When a tetragonal CuAlTe2(001)/cubic MgO(100) stack is calculated with r2SCAN+rVV10, the work of separation W_sep is 0.207 J m-2, the shortest nearest-neighbor distance across the interface is 3.17 Å and the interfacial dipole shift is 0.354 eV.

When a hexagonal Sr(0001)/cubic HfW2(100) stack is calculated with r2SCAN+rVV10, the work of separation W_sep is 2.29 J m-2, the shortest nearest-neighbor distance across the interface is 3.24 Å and the ΔΦ (Sr relative to HfW2) is -1.35 eV.

When Pnnm OsAs2(010) on Pmc21 InGaN2(100) [wurtzite (11-20)] is calculated with r2SCAN+rVV10, the work of separation W_sep is 1.77 J m-2, the shortest nearest-neighbor distance across the interface is 1.84 Å and the interfacial dipole shift is -0.226 eV.

We ran r2SCAN+rVV10 on ThTe2I2 in bilayer form (remark: this method failed a lab check: work of separation) and found that its ideal work of separation is 0.216 J m-2.

We ran r2SCAN+rVV10 on Cmcm YGe3(001) on Fm-3m Au(100) and found that its work of separation W_sep is 2.22 J m-2, its shortest nearest-neighbor distance across the interface is 2.50 Å and its ΔΦ (YGe3 relative to Au) is -1.10 eV.

When a monoclinic YNbO4(010)/monoclinic YTaO4(010) stack is calculated with r2SCAN+rVV10, the work of separation W_sep is 1.96 J m-2, the shortest nearest-neighbor distance across the interface is 2.35 Å and the interfacial dipole shift is -0.156 eV.

When Co(0001) bonded to rock salt-structured HfN(110) is calculated with r2SCAN+rVV10, the work of separation W_sep is 3.67 J m-2, the metal–substrate work of adhesion Wa (not exceeding 2σ_metal) is 3.67 J m-2, the θc is 64 ° and the separation between the metal and substrate slabs is 2.14 Å.

We ran r2SCAN+rVV10 on a monoclinic CuAl(11-2)/cubic RbCaF3(110) stack (remark: this method failed a lab check: work of separation) and found that its work of separation W_sep is 1.11 J m-2.